- trigonal Sr₂MgS₃ (strontium magnesium sulfide) in #164: r²SCAN + SOC valence split off energy 0.097 eV, valence spin splitting 0.00 meV, valence spin splitting coefficient α 0.00 eV Å, conduction spin splitting 0.00 meV, conduction spin splitting coefficient α 0.00 eV Å
- SrCaMgGa in F-43m: r²SCAN energy of formation -0.23 eV/atom